{"compound": "Ni5Al2In", "space_group": "Cmmm, #65", "method": "MACE-MPA-0 (machine-learned potential)", "energy of mixing from Ni5Al3 and Ni5In3 in the Cmmm structure [meV/atom]": 44.63}